Calculated properties

- rock-salt GaP in Fm-3m: SevenNet-l3i5 (machine-learned potential) unit cell volume (8 atoms) 132.9 Å³
- InAl4AsSb4 in R3m, no. 160: DFT-r2SCAN unit cell volume (hexagonal axes) 875.3 Å³, number of formula units Z 3
- BaGe in Cmcm, no. 63: DFT-r2SCAN unit cell volume 264.8 Å³, number of formula units Z 4, volume per atom 33.09 Å³
- CaPb2Te3 in Immm, no. 71: PET-OMat-S (machine-learned potential) unit cell volume (Z = 2) 416.3 Å³, volume per atom 34.69 Å³
- ScInTe2 in P63/mmc, no. 194: DFT-r2SCAN unit cell volume (8 atoms) 247.0 Å³
- Sb in Pm-3m: rSCAN unit cell volume 29.68 Å³, number of atoms in the cell 1
- MgNi in P4/mmm, no. 123: DFT-PBEsol unit cell volume (Z = 1) 27.22 Å³, volume per atom 13.61 Å³
- VMoN2 in P4/mmm, no. 123: PET-OMat-S (machine-learned potential) unit cell volume 38.05 Å³, number of formula units Z 1
- ScZr2HgN in P4/mmm, no. 123: DFT-HSE06 unit cell volume 88.19 Å³, number of atoms in the cell 5
- La4SnBiO in Cmcm, no. 63: r²SCAN+rVV10 unit cell volume 830.2 Å³, number of atoms in the cell 28
- Pb4Sn3S7 in R3m, no. 160: DFT-PBEsol unit cell volume (hexagonal axes) 1040 Å³, number of formula units Z 3
- Ba2ZnV2O8 in P21/c, no. 14: AM05 unit cell volume 788.8 Å³, number of atoms in the cell 52